When Al3GaIn2N6 (No. 157) is calculated with r2SCAN, the unit-cell volume (Z = 1) is 146.4 Å³.
We ran PBE on HfCs2Te3 (No. 12) and found that its unit-cell volume (Z = 4) is 1235 Å³.
We ran r²SCANh on LuSeF (No. 11) and found that its unit cell volume is 484.1 Å³, its number of atoms in the cell is 24 and its volume per atom is 20.17 Å³.
We ran GFN1-xTB (tight binding) on boron nitride (BN) (No. 187) and found that its volume of the conventional unit cell (Z = 2) is 37.01 Å³.
When Eu2SrSbI3 (No. 123) is calculated with r²SCAN+rVV10, the unit-cell volume (Z = 1) is 281.5 Å³.
We ran r2SCAN on Au3AgPt2 (No. 38) and found that its cell volume (24 atoms) is 401.0 Å³ and its volume per atom is 16.71 Å³.
When otavite (CdCO3) (R-3c) is calculated with rev-vdW-DF2, the cell volume (hexagonal axes) is 348.0 Å³ and the number of atoms in the cell is 30.
When AlIn3Sc2N6 (No. 69) is calculated with r2SCAN, the conventional cell volume (96 atoms) is 1118 Å³.